Computed values

SnPbGe4 (space group #44) was studied in PBEsol, where its lowest optical phonon frequency at Γ (imaginary shown as negative) equals 29.50 1/cm.

Within PBEsol, Rb3ScBr6 (space group #148) is found to have a lowest optical phonon frequency at Γ (imaginary shown as negative) of 35.26 1/cm, an average high-frequency dielectric constant of 2.954, a direction-averaged n(0) of 1.719 and a birefringence Δn (n_e − n_o) of 0.025.

Within PET-OMat-S (machine-learned potential), TaAgPtNi (space group I-4m2) is found to have a lowest optical phonon frequency at Γ (imaginary shown as negative) of 97.03 1/cm.

Mg2ScPd3 (space group #123) (uniaxial [110] strain of +3%, laterally clamped) was studied in r2SCAN, where its lowest optical phonon frequency at Γ (imaginary shown as negative) equals 78.33 1/cm.

CrB-type TaB (ε_biax = +1.6% in the (001) plane) was studied in PBEsol, where its lowest optical phonon frequency at Γ (imaginary shown as negative) equals 160.8 1/cm.

Within optPBE-vdW, VPd (space group Pmma) is found to have a lowest optical phonon frequency at Γ (imaginary shown as negative) of 53.84 1/cm.

Within GFN1-xTB (tight binding), Pb4SSe2Te (space group #160) is found to have a lowest optical phonon frequency at Γ (imaginary shown as negative) of 35.77 1/cm.

BaCaBeSb2 (space group #36) was studied in PET-OMat-S (machine-learned potential), where its lowest optical phonon frequency at Γ (imaginary shown as negative) equals 51.64 1/cm.

Within r2SCAN, Al6As5Sb (space group C222) is found to have a lowest optical phonon frequency at Γ (imaginary shown as negative) of 85.72 1/cm, an average lattice thermal conductivity at 300 K of 50.53 W/(m K) and a mean κ_lat of the monoisotopic crystal at T = 300 K of 51.18 W/(m K).

RuCuAl2 (space group #186) was studied in MACE-MPA-0 (machine-learned potential), where its lowest optical phonon frequency at Γ (imaginary shown as negative) equals 71.71 1/cm.

Within PBEsol, YCuOS (space group P4/nmm) (at 5 GPa) is found to have a lowest optical phonon frequency at Γ (imaginary shown as negative) of 74.58 1/cm.

TiPt8 (space group #139) was studied in HSE06, where its lowest optical phonon frequency at Γ (imaginary shown as negative) equals 95.38 1/cm.

Within PET-OMAD-S (machine-learned potential), β-Sn (ε_biax = -2% in the (110) plane) is found to have a lowest optical phonon frequency at Γ (imaginary shown as negative) of 39.81 1/cm.

Within SevenNet-0 (machine-learned potential), Pb2HfNbO6 (space group P4/mmm) is found to have a lowest optical phonon frequency at Γ (imaginary shown as negative) of -81.13 1/cm.

Within r2SCAN, zinc blende BeTe (+2.25% shear, axes [110] and [001]) is found to have a lowest optical phonon frequency at Γ (imaginary shown as negative) of 448.2 1/cm.

LaHgAsO (space group P4/nmm) was studied in optB88-vdW+U, where its lowest optical phonon frequency at Γ (imaginary shown as negative) equals 28.94 1/cm.